* ScCoC in C2/m, monoclinic: DFT (r2SCAN) average Sc Bader charge 1.59 e, average Co Bader charge -0.10 e, average C Bader charge -1.50 e
* Fe5Si in Cmmm, orthorhombic: DFT (r2SCAN) average Fe Bader charge 0.05 e, average Si Bader charge -0.27 e
* V2CrFe in P4/mmm, tetragonal: DFT (r2SCAN) average V Bader charge 0.63 e, average Cr Bader charge -0.39 e, average Fe Bader charge -0.87 e
* Ni2Te3 in R-3c: DFT (r2SCAN) average Ni Bader charge 0.11 e, average Te Bader charge -0.07 e